[PBEsol] rock salt calcium telluride, (111) biaxial strain, ε = -2%: computed minimum direct energy gap = 2.293 eV
[PBEsol+D3] LiCdAs in F-43m, at the lattice parameters of LiZnAs: computed bandgap energy = 0.72 eV
[r2SCAN+rVV10] HgAsO3 in P-31m: effective mass of electrons = 0.22 m_0
[HSE06] FeF2 in C2/m: computed bandgap energy = 3.48 eV
[a calculation of effective masses (r2SCAN on HSE06+D3's structure, without spin-orbit coupling)] HfGeTe4 in Cmc21: average effective mass of holes = 0.49 m_0, electron density-of-states effective mass = 0.64 m_0, smallest principal value of the conduction-band effective mass tensor = 0.32 m_0, electron effective mass in the heaviest direction = 0.40 m_0, energy separation to the next conduction band at the CBM = 0.00 eV, valence-band DOS effective mass = 0.59 m_0
[r2SCAN+U] LiAg3Mn2O6 in C2/m: crystal density = 6.53 g/cc
[rev-vdW-DF2] lithium barium hydride in Pm-3m: average volume per atom = 12.6 Å3/atom
[PBE0] Sc2InN3 in I4/mmm, +1.5% biaxial strain in the (001) plane: computed minimum direct energy gap = 2.364 eV
[r2SCAN] Mg5Ag in Amm2: crystal density = 3.05 g/cc, energy relative to competing phases = 41 meV atom⁻¹, cohesive energy (E_coh) = 1.95 eV/atom, DOS(EF) = 0.27 per eV per atom
[PBE] Au contact on (110)-oriented GaP: electron barrier height = 1.54 eV, separation work = 1.44 J/m^2, pinning factor S = 0.042; vs measured: Au on GaP: Schottky barrier for electrons 1.3 eV (300 K)
[r2SCAN] CrOs2Be in Fm-3m: crystal density = 15.23 g/cc, energy relative to competing phases = 133 meV atom⁻¹, cohesive energy (E_coh) = 5.88 eV/atom, DOS(EF) = 0.70 per eV per atom
[EAM (force field)] Ti2NiCu in P4/nmm: compression modulus = 114 GPa